According to r²SCAN, LaCoN3 (space group #2) has a cell volume (Z = 2) of 154.2 Å³ and a volume per atom of 15.42 Å³.

At the GGA-PBEsol level, Sc2AlGa (space group #123) shows a cell volume V of 73.75 Å³ and a number of formula units Z of 1.

According to HSE06+D3(BJ), C7H8N4Se (space group #4) has a volume of the unit cell of 418.0 Å³, a number of atoms in the cell of 40 and a volume per atom of 10.45 Å³.

At the GGA-PBEsol level, RuNi2Al3 (space group #65) shows a cell volume of 147.1 Å³, a number of atoms in the cell of 12 and a volume per atom of 12.26 Å³.

According to r²SCAN, NpAsTe (space group #129) has a unit cell volume (6 atoms) of 154.9 Å³.

At the GGA-PBEsol level, Cs3Bi2 (space group #15) shows a unit cell volume (20 atoms) of 992.2 Å³.

At the PW91 level, ordered Ge0.75Sn0.25 (space group #225) shows a unit-cell volume (16 atoms) of 341.4 Å³ and a volume per atom of 21.34 Å³.

At the r2SCAN+rVV10 level, TiRuSi (space group Pnma) shows a unit cell volume (Z = 4) of 172.0 Å³.